HSE predicts that Sr4ZnCdGe4O2S12 in P-4, tetragonal has a volume of the unit cell of 571.9 Å³ and a number of formula units Z of 1. PET-MAD-S 1.6 (machine-learned potential) predicts that AlIn3S4 in Pm (remark: doubtful: it relaxed to a cell whose proportions differ from the given one's by over 8%) has a conventional cell volume of 195.4 Å³ and a number of atoms in the cell of 8. r²SCAN gives LiNb18Ga11 in C2, monoclinic a cell volume (Z = 2) of 1001 Å³. r²SCAN gives AuNbS2 in P6_3/mmc, hexagonal a cell volume V (8 atoms) of 150.3 Å³ and a volume per atom of 18.79 Å³. PET-OMAD-S (machine-learned potential) gives Sc2YN3 in Immm, orthorhombic a unit-cell volume (12 atoms) of 146.6 Å³ and a volume per atom of 12.21 Å³. MACE-MPA-0+D3(BJ) (machine-learned potential) gives CaBiO2Br in P2_1/m, monoclinic a conventional cell volume of 201.0 Å³ and a number of formula units Z of 2. rev-vdW-DF2 gives WVSSe2Te in P3m1 a cell volume V of 247.6 Å³ and a number of formula units Z of 2. r²SCAN+U gives LuW15O48 in P1, triclinic a volume of the conventional unit cell (Z = 1) of 886.4 Å³. r²SCAN gives Ba6SbP3 in P2_1/m, monoclinic a unit cell volume of 809.8 Å³ and a number of atoms in the cell of 20. HSE gives A15 V3Pd a unit cell volume (8 atoms) of 107.7 Å³ and a volume per atom of 13.46 Å³. GGA-PBEsol predicts that Ga3As2Sb in I-4m2, tetragonal has a cell volume V of 294.9 Å³, a number of formula units Z of 2 and a volume per atom of 24.57 Å³. HSE06+D3(BJ) predicts that rubidium hexachlorozirconate (Rb2ZrCl6) in R-3, rhombohedral has a unit cell volume (hexagonal axes) of 754.2 Å³ and a number of atoms in the cell of 27. r²SCAN+U predicts that Sr2CuTaO6 in R-3, rhombohedral has a unit cell volume (hexagonal axes, 30 atoms) of 366.3 Å³. GGA-PBEsol predicts that HfNbMn2 in P4/mmm, tetragonal has a volume of the conventional unit cell of 57.96 Å³ and a number of formula units Z of 1. GGA-PBEsol gives Sb2S2Se in Pnnm, orthorhombic a cell volume V of 263.2 Å³, a number of atoms in the cell of 10 and a volume per atom of 26.32 Å³. MACE-MPA-0 (machine-learned potential) gives Pb2ZnSSe2 in I-4m2, tetragonal a unit cell volume of 392.9 Å³ and a number of formula units Z of 2.